First-principles data

Calculations on GaInN2 (P3m1) with DFT (PBEsol) yield a density of 6.608 g/cm³, a mean distance to the nearest neighbour of 1.993 Å, a lattice constant a of 3.351 Å, a lattice constant c of 5.493 Å and a mean distance from the In site to its 4 nearest neighbours of 2.115 Å.
With r2SCAN+U, we obtain for Cs2NaAlBr6 (Fm-3m) a density of 4.08 g/cm³ and an energy above competing phases of 35 meV/atom.
With r2SCAN meta-GGA, we obtain for Ir3AsS4 (Cc) a density of 9.99 g/cm³, an energy above competing phases of 70 meV/atom and a cohesive energy of 5.01 eV/atom.
With r2SCAN meta-GGA, we obtain for In5Hf2 (P4/mbm) a density of 9.52 g/cm³, an energy above competing phases of -53 meV/atom, a cohesive energy of 3.78 eV/atom and a states at Fermi level of 0.47 per eV per atom.
With r2SCAN meta-GGA, we obtain for Zr4RaS8 (P2/m) a density of 3.87 g/cm³, an energy above competing phases of 1 meV/atom, a cohesive energy of 5.63 eV/atom and a states at Fermi level of 0.38 per eV per atom.
Calculations on CrAsS4 (C2/m) with DFT (PBE) yield a density of 2.84 g/cm³, an energy above competing phases of 118 meV/atom and a cohesive energy of 3.50 eV/atom.
Calculations on Ni3Cs2Se4 (Fmmm) with r2SCAN meta-GGA yield a density of 5.14 g/cm³, an energy above competing phases of -61 meV/atom and a cohesive energy of 3.61 eV/atom.
Calculations on CrPS (Pmn2_1) with r2SCAN+rVV10 yield a density of 3.86 g/cm³, an energy above competing phases of 85 meV/atom and a cohesive energy of 4.13 eV/atom.
In experiments on PtNiF6 (LiSbF6 type, R-3), the density is 6.35 g/cm³ (powder). Calculations on PtNiF6 (P-31c) with DFT (PBE) yield a density of 6.24 g/cm³, an energy above competing phases of 10 meV/atom and a cohesive energy of 3.65 eV/atom.
Calculations on RuCrCa2O6 (P2_1/c) with r2SCAN meta-GGA yield a density of 4.98 g/cm³, an energy above competing phases of -37 meV/atom and a cohesive energy of 5.53 eV/atom.
With r2SCAN meta-GGA, we obtain for Bi2Cd (I4_122) a density of 8.39 g/cm³, a cohesive energy of 1.84 eV/atom and a states at Fermi level of 0.07 per eV per atom.
With r2SCAN meta-GGA, we obtain for O1-lithium titanium disulfide (no spin) a density of 3.11 g/cm³, a cohesive energy of 4.67 eV/atom and a states at Fermi level of 0.55 per eV per atom.